Computed values

compound & space group & functional & unit cell volume [Å³] & number of formula units Z \\
\hline
CsNa$_{2}$AsSe$_{4}$ & #121 & SCAN+rVV10 & 501.0 & 2 \\